Calculated properties

Q: What does DFT-PBEsol give for MnHgF2 in C2/m?
A: The total spin moment is 0.00 μB/formula unit.

Q: What does r2SCAN+rVV10 give for NbIrPt6B in P4/mcc?
A: The total spin moment is 0.00 μB/formula unit.

Q: What does PBE+U give for CsGd2Ag3Te5 in Cmcm?
A: The total spin moment is 0.00 μB/formula unit.

Q: What does DFT (r2SCAN) give for monoclinic Ba8InSn2 in C2/m?
A: The total spin moment is 0.00 μB/formula unit.